Simulation summary

Task: estimate the r2SCAN + SOC result for conduction electrons in orthorhombic Ag2Se (Pnma) (remark: The undoped crystal's own electrons and holes change the coefficient by 10 μV/K or more up to 10¹⁹ per cm³ at 300 K, up to 10²⁰ at 600 K and up to 10²⁰ at 900 K, and the second set's often at heavier doping and lower temperature too. Those values, of which some even have their sign reversed, hang on the gap, and on giving electrons and holes the same relaxation time. r2SCAN usually makes a gap too narrow. HSE06 gives these bands a gap of 0.28 eV).
Answer: Seebeck coefficient at 900 K and a carrier concentration of 1e+18 cm⁻³ 14 uV/K, Seebeck coefficient at 900 K and a carrier concentration of 1e+19 cm⁻³ 4 uV/K and Seebeck coefficient at 900 K and a carrier concentration of 1e+20 cm⁻³ -66 uV/K

Task: estimate the r2SCAN + SOC result for conduction electrons in triclinic AlInCu2Se3S (P1) (remark: The undoped crystal's own electrons and holes change the coefficient by 10 μV/K or more up to 10¹⁸ per cm³ at 900 K, and the second set's often at heavier doping and lower temperature too. Those values hang on the gap, and on giving electrons and holes the same relaxation time. r2SCAN usually makes a gap too narrow. HSE06 gives these bands a gap of 1.55 eV).
Answer: Seebeck coefficient at 900 K and a carrier concentration of 1e+18 cm⁻³ -364 uV/K, Seebeck coefficient at 900 K and a carrier concentration of 1e+19 cm⁻³ -207 uV/K and Seebeck coefficient at 900 K and a carrier concentration of 1e+20 cm⁻³ -83 uV/K

Q: What does r2SCAN + SOC give for mobile holes (h⁺) in monoclinic Pd2CaF6 (C2/c) (remark: The undoped crystal's own electrons and holes change the coefficient by 10 μV/K or more up to 10¹⁹ per cm³ at 900 K, and the second set's often at heavier doping and lower temperature too. Those values hang on the gap, and on giving electrons and holes the same relaxation time. r2SCAN usually makes a gap too narrow. HSE06 gives these bands a gap of 2.71 eV)?
A: The Seebeck coefficient at 900 K and a carrier concentration of 1e+18 cm⁻³ is 239 uV/K, the Seebeck coefficient at 900 K and a carrier concentration of 1e+19 cm⁻³ is 507 uV/K, the Seebeck coefficient at 900 K and a carrier concentration of 1e+20 cm⁻³ is 362 uV/K and the Seebeck coefficient at 900 K and a carrier concentration of 1e+21 cm⁻³ is 163 uV/K.

Task: estimate the HSE06 + SOC result for mobile holes (h⁺) in cubic Rb2TeI6 (Fm-3m).
Answer: Seebeck coefficient at 900 K and a carrier concentration of 1e+18 cm⁻³ 740 uV/K, Seebeck coefficient at 900 K and a carrier concentration of 1e+19 cm⁻³ 544 uV/K, Seebeck coefficient at 900 K and a carrier concentration of 1e+20 cm⁻³ 345 uV/K and Seebeck coefficient at 900 K and a carrier concentration of 1e+21 cm⁻³ 147 uV/K

Q: What does HSE06 + SOC give for mobile holes (h⁺) in tilasite (CaMgAsO4F) (remark: The holes are so heavy that they may hop rather than move in bands, which the calculation assumes)?
A: The Seebeck coefficient at 900 K and a carrier concentration of 1e+18 cm⁻³ is 890 uV/K, the Seebeck coefficient at 900 K and a carrier concentration of 1e+19 cm⁻³ is 692 uV/K, the Seebeck coefficient at 900 K and a carrier concentration of 1e+20 cm⁻³ is 494 uV/K and the Seebeck coefficient at 900 K and a carrier concentration of 1e+21 cm⁻³ is 297 uV/K.

Task: estimate the HSE06 + SOC result for conduction electrons in orthorhombic InNaK2P2 (Ibam).
Answer: Seebeck coefficient at 900 K and a carrier concentration of 1e+18 cm⁻³ -458 uV/K, Seebeck coefficient at 900 K and a carrier concentration of 1e+19 cm⁻³ -271 uV/K and Seebeck coefficient at 900 K and a carrier concentration of 1e+20 cm⁻³ -152 uV/K

Q: What does HSE06 + SOC give for holes in Ba2S3 (I41md)?
A: The Seebeck coefficient at 900 K and a carrier concentration of 1e+18 cm⁻³ is 726 uV/K, the Seebeck coefficient at 900 K and a carrier concentration of 1e+19 cm⁻³ is 528 uV/K, the Seebeck coefficient at 900 K and a carrier concentration of 1e+20 cm⁻³ is 329 uV/K and the Seebeck coefficient at 900 K and a carrier concentration of 1e+21 cm⁻³ is 133 uV/K.